| compound | space group | method | result |
|---|---|---|---|
| cubic GaFeCo2 | Fm-3m | PBEsol | majority-spin plasma energy 5.3 eV; majority-spin density of states at the Fermi level 0.21 per eV per atom; λep for majority-spin carriers 0.16; majority-spin transport electron-phonon coupling constant 0.17; Drude plasma energy ħω_p in the minority-spin channel 0.60 eV; N(EF) for minority spin 0.053 per eV per atom |
| SrPdIn2 | Cmcm | r²SCAN | free-carrier plasma frequency 4.4 eV; root-mean-square Fermi velocity 0.66 ×10⁶ m/s; Fermi-level density of states g(EF) summed over spin 0.42 per eV per atom; electron-phonon interaction constant λel-ph 0.37; transport e-ph coupling strength (λtr) 0.36; energy below which phonons contribute 50% of the transport coupling constant λtr 9.9 meV |